Computed values

silver antimonide (AgSb) (Fm3̄m) by SCAN+rVV10 -> unit cell volume (Z = 4) 183.4 Å³
Na₃PTe₄ (I4̄3m) by SevenNet-l3i5 (machine-learned potential) -> unit cell volume 492.0 Å³, number of atoms in the cell 16, volume per atom 30.75 Å³